First-principles data

orthorhombic Ni12NdB6 (Cmc21, no. 36) / DFT-r2SCAN / plasma frequency ωp 2.39 eV / root-mean-square Fermi velocity 2.16 ×10⁵ m/s / product of resistivity and mean free path 20.8 ×10⁻¹⁶ Ω m² / ωp,min 1.51 eV / Drude plasma energy (maximum over directions) 3.08 eV / resistivity × MFP along the best axis 14.1 ×10⁻¹⁶ Ω m²
film of MgGeP2(100) on MgSiAs2(100), lattice match 2 / r2SCAN+rVV10 / d_min across the interface 2.34 Å
Ca(VO)2(PO4)2·4H2O (P1) / r2SCAN+U / mh at 14° to [100] 3.8 m_0 / hole effective mass mh* at 15° from [010] 4.5 m_0
monoclinic BiTeI (P21/m, no. 11), interstitial I, chemical potentials set by the host's decomposition products / r2SCAN+rVV10 with HSE06 band edges (remark: further charges may be stable) / formation energy (charge +1, Fermi level at VBM) 1.41 eV / formation energy (charge -1, Fermi level at VBM) 3.69 eV
RbK2InI4 (P2/m) / r2SCAN+rVV10 / energy above the convex hull 24 meV per atom / cohesive energy 2.77 eV atom⁻¹ / crystallographic density Dx 3.71 g cm⁻³ / formation energy with SOC -1.366 eV atom⁻¹
orthorhombic CaBaSi (Pnma, no. 62) / MS-PBEl / calculated bandgap energy 0.4 eV
monoclinic CuP2O6 (C2/c, no. 15) / DFT-r2SCAN / K/μ 2.51 / longitudinal speed of sound 4.26 km s⁻¹ / transverse acoustic velocity 2.18 km s⁻¹ / average speed of sound 2.44 km s⁻¹ / Debye temp. 298 K / amorphous limit of the lattice thermal conductivity 0.81 W/(m K)
austinite (CaZnAsO5H) / DFT-r2SCAN (remark: signs depend on the cell's orientation) / d14 -2.9 pC/N / d25 -0.5 pC/N / d36 -2.3 pC/N
film of Ta2N(10-10) on MnPt(101) / r2SCAN+rVV10 / ideal work of separation 3.72 J/m^2 / minimum atom–atom distance between film and substrate 2.20 Å / contact potential difference (CPD) -0.837 eV
monoclinic C15H13N5O2 (Pc, no. 7) / r2SCAN+rVV10 / valence-band separation Ev1 − Ev2 0.00 eV
LiAgZn2F6 (C2/c) / DFT-HSE06 / calculated bandgap energy 4.0 eV
cubic ordered Sc0.75Al0.25N (Pm-3m, no. 221), ε_biax = +1.5% in the (001) plane / rSCAN / cell volume per atom 11 A^3/atom
Ta2CrS6 (C2/m) / rVV10 / density of states N(E) averaged over approximately EF ± 0.2 eV 0.322 states/eV per atom / near-EF spin polarization -54.11 % / Hill-averaged shear modulus GH 21.71 GPa / aggregate Young's modulus Y (VRH) 55.63 GPa / largest single-site spin moment (m_max) 2.369 Bohr magnetons / Poisson's ratio from the Hill-averaged bulk and shear moduli 0.281
orthorhombic MgB2C2(0 0 1) surface (Cmce, no. 64), terminated by half a layer of Mg over BC3, B6C2 and BC3 / DFT-r2SCAN / tensile surface stress τ averaged over in-plane directions 0.9 N/m
monoclinic La6As2PS3 (C2/m, no. 12) / r2SCAN+rVV10 / 5d-projected local density of states at the Fermi level per eV per lanthanum atom 0.53 / 4f-projected local density of states at the Fermi level per eV per lanthanum atom 0.095 / 4s-projected local density of states at the Fermi level per eV per arsenic atom 0.001 / 4p-projected local density of states at the Fermi level per eV per arsenic atom 0.075 / 3p-projected local density of states at the Fermi level per eV per phosphorus atom 0.061 / 3p-projected local density of states at the Fermi level per eV per sulfur atom 0.050
tetragonal NiCoSrAs2 (I-4m2, no. 119) / DFT-r2SCAN / L* (CIELAB colour) 70 / CIELAB a* (+ red, − green) 8 / CIELAB b* 13 / chroma in the CIE L*a*b* colour space 15
MgHf2Zr2 (Cmcm) / DFT-r2SCAN / EFG tensor eigenvalue Vzz for Mg -0.86 ×10²¹ V/m² / EFG asymmetry parameter η at the Mg site 0.18 / absolute value of the nuclear quadrupole coupling constant of magnesium 4.12 MHz / frequency of the uppermost Mg NQR line 1.23 MHz / EFG tensor eigenvalue Vzz for Hf 9.43 ×10²¹ V/m² / EFG asymmetry parameter η at the Hf site 0.70
monoclinic TaHfCa2As4 (P2/m, no. 10) / DFT-r2SCAN / interband ε2 averaged over 800–2500 nm 12
trigonal Bi2SrO6 (P-31m, no. 162), neutral O vacancy, oxygen chemical potential at its upper limit / DFT-r2SCAN / formation energy E_f 1.9 eV
gamma-CsPbI3 (Pnma), (001) surface, 8.8 Å film / DFT-r2SCAN / E_vac − E_CBM 2.9 eV
rhombohedral Bi2ScCa (R-3m, no. 166) / DFT-r2SCAN / E_f -0.8 eV atom⁻¹
CsAgO(110) on a PtS2(0001) substrate / r2SCAN+rVV10 with HSE06 band edges / valence band offset (film relative to the substrate) 0.21 eV / conduction band offset (film relative to the substrate) 1.74 eV
cubic RuBa2LiO6 (Fm-3m, no. 225) / SevenNet-0 (machine-learned potential) / E_f -1.9 eV atom⁻¹
tetragonal Rh2NbW5 (P-4m2, no. 115) / DFT-PBEsol (remark: without LO-TO splitting) / maximum zone-center phonon frequency (no LO-TO splitting) 314 cm-1